Simulation summary

Task: estimate the DFT-r2SCAN result for EuHfSi2O7 (C2).
Answer: hydrostatic pressure coefficient of the energy gap 1.9 meV/GPa, computed bandgap volume deformation potential αV -0.27 eV, computed derivative of the smallest direct gap with respect to ln V 0.03 eV, d ln μ/d ln V of the magnetic moment μ 0.01 and hydrostatic bulk modulus 139 GPa